Simulation summary

1. rhombohedral SrSn₂As₂ [R3̄m], electrons: r²SCAN+SOC (remark: The undoped crystal's own electrons and holes change the coefficient by 10 μV/K or more up to 10¹⁹ per cm³ at 300 K, up to 10²⁰ at 600 K and up to 10²⁰ at 900 K, and the second set's often at heavier doping and lower temperature too. Those values hang on the gap, and on giving electrons and holes the same relaxation time. r2SCAN usually makes a gap too narrow. HSE06 gives these bands a gap of 0.03 eV) Seebeck coefficient at 600 K (doping 1e+18 per cm³) -93 μV/K, Seebeck coefficient at 600 K (doping 1e+19 per cm³) -131 μV/K, Seebeck coefficient at 600 K (doping 1e+20 per cm³) -200 μV/K, Seebeck coefficient at 600 K (doping 1e+21 per cm³) -70 μV/K
2. ruthenium(0001)/Sr-terminated orthorhombic perovskite-structured strontium stannate (010): r²SCAN+rVV10 spacing 2.42 Å